Calculated properties

We ran DFT (r2SCAN) on the (100) surface of PTi3 [I-4, No. 82] and found that its surface formation energy is 2.19 J/m2. We ran DFT (r2SCAN) on the (001) surface of InO5Sr4 [I4, No. 79] and found that its surface formation energy is 0.43 J/m2. We ran r2SCAN+rVV10 on the (010) surface of scandium thiophosphate [P-1, No. 2] (S-terminated, with S and P beneath) and found that its surface formation energy is 0.19 J/m2. We ran r2SCAN+U on the (10-11) surface of Fe2BP3O12 [P63/m] (ending in O (out of FePO2) over O, FePO (out of FePO2) and O) and found that its surface formation energy is 0.65 J/m2. When the (221) surface of GaPdV6 [Pm-3, No. 200] is calculated with DFT (r2SCAN), the surface formation energy is 2.49 J/m2. We ran DFT (r2SCAN) on the (110) surface of Ag2CdGeS4 [Pna21, No. 33] (S-terminated, with Ag3GeS beneath) and found that its surface formation energy is 0.41 J/m2. We ran r2SCAN+rVV10 on the (001) surface of bismuth disulfide [P21, No. 4] (Bi-terminated, with S beneath) and found that its surface formation energy is 0.59 J/m2. We ran DFT (r2SCAN) on the (331) surface of NbSnTi2 [Fm-3m, No. 225] and found that its surface formation energy is 1.94 J/m2. When the (112) surface of Ca2CuN2Ni [P42/mnm, No. 136] is calculated with DFT (r2SCAN), the surface formation energy is 1.23 J/m2. When the (11-22) surface of N6Ta5 [P63/mcm, No. 193] is calculated with DFT (r2SCAN), the surface formation energy is 2.21 J/m2. We ran r2SCAN+rVV10 on the (100) surface of Pt2Sc2SnTe [P-4m2, No. 115] (remark: may be polar) and found that its surface formation energy is 1.50 J/m2. When the (210) surface of Co4HfMg [F-43m, No. 216] is calculated with DFT (r2SCAN), the surface formation energy is 2.32 J/m2. We ran PET-OMat-S (machine-learned potential) on the (0001) surface of Co3Ti [P63/mmc, No. 194] (18.5 Å thick) and found that its surface formation energy is 2.19 J/m2. When the (201) surface of Zr4BN2 [Cmmm] is calculated with DFT (r2SCAN), the surface formation energy is 1.69 J/m2. When the (11-22) surface of ordered W0.5Mo1.5N3 [P63/mcm, No. 193] is calculated with DFT (r2SCAN), the surface formation energy is 2.36 J/m2. We ran DFT (r2SCAN) on the (110) surface of Sr23CuHf4O32 [Cm] (remark: may be polar) and found that its surface formation energy is 0.65 J/m2. We ran DFT (PBEsol) on the (311) surface of fluorite-type PtSn2 (3.9 Å thick) and found that its surface formation energy is 0.99 J/m2. We ran DFT (PBEsol) on the (100) surface of ScW [P4/nmm, No. 129] (11.2 Å thick) and found that its surface formation energy is 2.38 J/m2. When the (11-20) surface of BaBeHP [P3m1, No. 156] (13.9 Å thick) is calculated with DFT (r2SCAN), the surface formation energy is 0.57 J/m2. We ran MACE-MPA-0 (machine-learned potential) on the (101) surface of Hf4NbZn5 [P4/mmm] (6.5 Å film) and found that its surface formation energy is 1.74 J/m2. When the (001) surface of As2BaCu6 [P4/mmm, No. 123] (terminated by a half layer of Ba, with As beneath) is calculated with DFT (r2SCAN), the surface formation energy is 0.64 J/m2. When the (210) surface of Cl4Li2Mg [P4122, No. 91] is calculated with r2SCAN+rVV10, the surface formation energy is 0.42 J/m2. When the (100) surface of PbSnS3 [Pnma] (ending in Pb over S) is calculated with r2SCAN+rVV10, the surface formation energy is 0.58 J/m2. When the (001) surface of Cu2F8Zr [I222, No. 23] (terminated by 2 F, with Cu and 2 F beneath) is calculated with DFT (r2SCAN), the surface formation energy is 0.56 J/m2. We ran DFT (r2SCAN) on the (110) surface of ordered Ga0.75Al0.25N [I-42m, No. 121] and found that its surface formation energy is 2.16 J/m2. We ran DFT (PBEsol) on the (11-20) surface of Mo2ZnN [P63/mmc] and found that its surface formation energy is 2.08 J/m2. We ran DFT (r2SCAN) on the (001) surface of LiO3Ru [Pnma, No. 62] (5.0 Å thick) and found that its surface formation energy is 1.28 J/m2. We ran optPBE-vdW on the (010) surface of CrN3Zr2 [Immm, No. 71] (9.0 Å thick) (remark: doubtful: it includes the strain energy of another functional's geometry) and found that its surface formation energy is 1.34 J/m2. We ran DFT (r2SCAN) on the (100) surface of GeHfNi [Pnma, No. 62] (12.9 Å thick) and found that its surface formation energy is 2.41 J/m2. When the (001) surface of Bi2O6Te [Cmce, No. 64] (terminated by a half layer of O, with O beneath) is calculated with DFT (r2SCAN), the surface formation energy is 1.11 J/m2. We ran PET-OMat-S (machine-learned potential) on the (010) surface of CdHgTe4Zn2 [Cm, No. 8] (4.4 Å thick) and found that its surface formation energy is 0.12 J/m2. We ran DFT (r2SCAN) on the (100) surface of Na3OS3V [Cmc21, No. 36] (Na-terminated, with S beneath) and found that its surface formation energy is 0.26 J/m2.